formula & space group & functional & mean separation ⟨d⟩ between selenium and its 4 closest neighbors [Å] \\
\hline
Ba2 Cd2 O16 S3 Se1 & P1 & DFT-r2SCAN & 1.655 \\